Simulation summary

formula  space group  theory  average Bader charge of Bi [e]  average Bader charge of Fe [e]  average Bader charge of O [e]
Bi₂₅FeO₃₉  No. 146  r²SCAN+U  1.87  1.77  -1.24